Computed values

- CuAu-ordered Ga0.5Al0.5N, free carriers (electrons): HSE06 with spin–orbit coupling Seebeck coefficient at 300 K (doping 1e+18 per cm³) -330 μV/K, Seebeck coefficient at 300 K (doping 1e+19 per cm³) -149 μV/K, Seebeck coefficient at 300 K (doping 1e+20 per cm³) -44 μV/K
- SnBeAg2S4 [I-4], holes in the valence band: r2SCAN with spin–orbit coupling Seebeck coefficient at 300 K (doping 1e+18 per cm³) 679 μV/K, Seebeck coefficient at 300 K (doping 1e+19 per cm³) 482 μV/K, Seebeck coefficient at 300 K (doping 1e+20 per cm³) 296 μV/K, Seebeck coefficient at 300 K (doping 1e+21 per cm³) 135 μV/K
- Bi4GeSe7 [P-3m1], holes in the valence band: r2SCAN with spin–orbit coupling (remark: The undoped crystal's own electrons and holes change the coefficient by 10 μV/K or more up to 10¹⁸ per cm³ at 300 K, up to 10¹⁹ at 600 K and up to 10²⁰ at 900 K, and the second set's often at heavier doping and lower temperature too. Those values, of which some even have their sign reversed, hang on the gap, and on giving electrons and holes the same relaxation time. r2SCAN usually makes a gap too narrow. HSE06 gives these bands a gap of 0.23 eV) Seebeck coefficient at 300 K (doping 1e+18 per cm³) 279 μV/K, Seebeck coefficient at 300 K (doping 1e+19 per cm³) 183 μV/K, Seebeck coefficient at 300 K (doping 1e+20 per cm³) 140 μV/K, Seebeck coefficient at 300 K (doping 1e+21 per cm³) 50 μV/K
- MgAl4O7 [C2/c], holes: r2SCAN with spin–orbit coupling Seebeck coefficient at 300 K (doping 1e+18 per cm³) 666 μV/K, Seebeck coefficient at 300 K (doping 1e+19 per cm³) 469 μV/K, Seebeck coefficient at 300 K (doping 1e+20 per cm³) 278 μV/K, Seebeck coefficient at 300 K (doping 1e+21 per cm³) 123 μV/K
- Bi2Sr4O [I4/mmm], free carriers (electrons): HSE06 with spin–orbit coupling Seebeck coefficient at 300 K (doping 1e+18 per cm³) -327 μV/K, Seebeck coefficient at 300 K (doping 1e+19 per cm³) -148 μV/K, Seebeck coefficient at 300 K (doping 1e+20 per cm³) -49 μV/K
- Ge3F8 [P21/c], electrons: HSE06 with spin–orbit coupling Seebeck coefficient at 300 K (doping 1e+18 per cm³) -601 μV/K, Seebeck coefficient at 300 K (doping 1e+19 per cm³) -404 μV/K, Seebeck coefficient at 300 K (doping 1e+20 per cm³) -218 μV/K, Seebeck coefficient at 300 K (doping 1e+21 per cm³) -71 μV/K
- PdTmAs [Pnma], holes in the valence band: HSE06 hybrid DFT Seebeck coefficient at 300 K (doping 1e+18 per cm³) 9 μV/K, Seebeck coefficient at 300 K (doping 1e+19 per cm³) 76 μV/K, Seebeck coefficient at 300 K (doping 1e+20 per cm³) 34 μV/K
- Al2Mg2S5 [P-3m1], holes in the valence band: r2SCAN with spin–orbit coupling Seebeck coefficient at 300 K (doping 1e+18 per cm³) 614 μV/K, Seebeck coefficient at 300 K (doping 1e+19 per cm³) 418 μV/K, Seebeck coefficient at 300 K (doping 1e+20 per cm³) 236 μV/K, Seebeck coefficient at 300 K (doping 1e+21 per cm³) 58 μV/K
- BeGeAsP [I212121], holes in the valence band: HSE06 with spin–orbit coupling Seebeck coefficient at 300 K (doping 1e+18 per cm³) 414 μV/K, Seebeck coefficient at 300 K (doping 1e+19 per cm³) 238 μV/K, Seebeck coefficient at 300 K (doping 1e+20 per cm³) 106 μV/K, Seebeck coefficient at 300 K (doping 1e+21 per cm³) 36 μV/K
- HfAg4Te4 [I-42m], holes in the valence band: HSE06 with spin–orbit coupling Seebeck coefficient at 300 K (doping 1e+18 per cm³) 502 μV/K, Seebeck coefficient at 300 K (doping 1e+19 per cm³) 308 μV/K, Seebeck coefficient at 300 K (doping 1e+20 per cm³) 143 μV/K, Seebeck coefficient at 300 K (doping 1e+21 per cm³) 54 μV/K
- BaSe2S [P-421m], free carriers (electrons): r2SCAN with spin–orbit coupling Seebeck coefficient at 300 K (doping 1e+18 per cm³) -472 μV/K, Seebeck coefficient at 300 K (doping 1e+19 per cm³) -278 μV/K, Seebeck coefficient at 300 K (doping 1e+20 per cm³) -111 μV/K, Seebeck coefficient at 300 K (doping 1e+21 per cm³) -47 μV/K
- rhombohedral Sb2Te3 [R-3m], electrons: r2SCAN with spin–orbit coupling (remark: The undoped crystal's own electrons and holes change the coefficient by 10 μV/K or more up to 10¹⁸ per cm³ at 300 K, up to 10¹⁹ at 600 K and up to 10²⁰ at 900 K, and the second set's often at heavier doping and lower temperature too. Those values, of which some even have their sign reversed, hang on the gap, and on giving electrons and holes the same relaxation time. r2SCAN usually makes a gap too narrow. HSE06 gives these bands a gap of 0.04 eV) Seebeck coefficient at 300 K (doping 1e+18 per cm³) -195 μV/K, Seebeck coefficient at 300 K (doping 1e+19 per cm³) -155 μV/K, Seebeck coefficient at 300 K (doping 1e+20 per cm³) -62 μV/K, Seebeck coefficient at 300 K (doping 1e+21 per cm³) -42 μV/K
- SnMg2O4 [Pbam], free carriers (electrons): r2SCAN with spin–orbit coupling Seebeck coefficient at 300 K (doping 1e+18 per cm³) -352 μV/K, Seebeck coefficient at 300 K (doping 1e+19 per cm³) -167 μV/K, Seebeck coefficient at 300 K (doping 1e+20 per cm³) -47 μV/K
- TiBaO3 [P21/m], free carriers (electrons): r2SCAN with spin–orbit coupling Seebeck coefficient at 300 K (doping 1e+18 per cm³) -678 μV/K, Seebeck coefficient at 300 K (doping 1e+19 per cm³) -479 μV/K, Seebeck coefficient at 300 K (doping 1e+20 per cm³) -284 μV/K, Seebeck coefficient at 300 K (doping 1e+21 per cm³) -108 μV/K
- AlZnPSe [R3m], holes in the valence band: HSE06 with spin–orbit coupling Seebeck coefficient at 300 K (doping 1e+18 per cm³) 504 μV/K, Seebeck coefficient at 300 K (doping 1e+19 per cm³) 313 μV/K, Seebeck coefficient at 300 K (doping 1e+20 per cm³) 151 μV/K, Seebeck coefficient at 300 K (doping 1e+21 per cm³) 59 μV/K
- ZnCu2SiTeS3 [Cm], free carriers (electrons): r2SCAN with spin–orbit coupling Seebeck coefficient at 300 K (doping 1e+18 per cm³) -324 μV/K, Seebeck coefficient at 300 K (doping 1e+19 per cm³) -156 μV/K, Seebeck coefficient at 300 K (doping 1e+20 per cm³) -71 μV/K
- WN2 [Fd-3m], free carriers (electrons): r2SCAN with spin–orbit coupling (remark: The undoped crystal's own electrons and holes change the coefficient by 10 μV/K or more up to 10¹⁸ per cm³ at 900 K, and the second set's often at heavier doping and lower temperature too. Those values hang on the gap, and on giving electrons and holes the same relaxation time. r2SCAN usually makes a gap too narrow. HSE06 gives these bands a gap of 1.36 eV) Seebeck coefficient at 300 K (doping 1e+18 per cm³) -361 μV/K, Seebeck coefficient at 300 K (doping 1e+19 per cm³) -176 μV/K, Seebeck coefficient at 300 K (doping 1e+20 per cm³) -54 μV/K
- ScKF4 [C2/m], free carriers (electrons): r2SCAN with spin–orbit coupling Seebeck coefficient at 300 K (doping 1e+18 per cm³) -672 μV/K, Seebeck coefficient at 300 K (doping 1e+19 per cm³) -473 μV/K, Seebeck coefficient at 300 K (doping 1e+20 per cm³) -272 μV/K, Seebeck coefficient at 300 K (doping 1e+21 per cm³) -54 μV/K
- RbC2N7O6 [P-1], free carriers (electrons): r2SCAN with spin–orbit coupling (remark: The electrons are so heavy that they may hop rather than move in bands, which the calculation assumes) Seebeck coefficient at 300 K (doping 1e+18 per cm³) -720 μV/K, Seebeck coefficient at 300 K (doping 1e+19 per cm³) -522 μV/K, Seebeck coefficient at 300 K (doping 1e+20 per cm³) -323 μV/K, Seebeck coefficient at 300 K (doping 1e+21 per cm³) -118 μV/K
- CrW3O12 [P1], electrons: HSE06 with spin–orbit coupling Seebeck coefficient at 300 K (doping 1e+18 per cm³) -723 μV/K, Seebeck coefficient at 300 K (doping 1e+19 per cm³) -524 μV/K, Seebeck coefficient at 300 K (doping 1e+20 per cm³) -328 μV/K, Seebeck coefficient at 300 K (doping 1e+21 per cm³) -145 μV/K
- CsBO2 [R-3c], free carriers (electrons): r2SCAN with spin–orbit coupling Seebeck coefficient at 300 K (doping 1e+18 per cm³) -414 μV/K, Seebeck coefficient at 300 K (doping 1e+19 per cm³) -222 μV/K, Seebeck coefficient at 300 K (doping 1e+20 per cm³) -73 μV/K
- SrGe2O5 [P-1], holes in the valence band: HSE06 with spin–orbit coupling Seebeck coefficient at 300 K (doping 1e+18 per cm³) 718 μV/K, Seebeck coefficient at 300 K (doping 1e+19 per cm³) 520 μV/K, Seebeck coefficient at 300 K (doping 1e+20 per cm³) 323 μV/K, Seebeck coefficient at 300 K (doping 1e+21 per cm³) 135 μV/K
- HfCaO3 [R-3c], free carriers (electrons): HSE06 with spin–orbit coupling Seebeck coefficient at 300 K (doping 1e+18 per cm³) -428 μV/K, Seebeck coefficient at 300 K (doping 1e+19 per cm³) -236 μV/K, Seebeck coefficient at 300 K (doping 1e+20 per cm³) -83 μV/K, Seebeck coefficient at 300 K (doping 1e+21 per cm³) -42 μV/K
- MoSeS [P-6m2], holes: r2SCAN with spin–orbit coupling (remark: The undoped crystal's own electrons and holes change the coefficient by 10 μV/K or more up to 10¹⁸ per cm³ at 600 K and up to 10¹⁹ at 900 K, and the second set's often at heavier doping and lower temperature too. Those values hang on the gap, and on giving electrons and holes the same relaxation time. r2SCAN usually makes a gap too narrow. HSE06 gives these bands a gap of 0.97 eV) Seebeck coefficient at 300 K (doping 1e+18 per cm³) 481 μV/K, Seebeck coefficient at 300 K (doping 1e+19 per cm³) 288 μV/K, Seebeck coefficient at 300 K (doping 1e+20 per cm³) 138 μV/K, Seebeck coefficient at 300 K (doping 1e+21 per cm³) 40 μV/K